Computed values

DFT (r2SCAN) gives RuRhPtAl3 (Amm2, #38) (biaxial ε∥ = +3%, (001) plane) a first-shell Rh bond distance (max.) of 3.177 Å and an εzz (z normal to the (001) plane) of -2.386 %.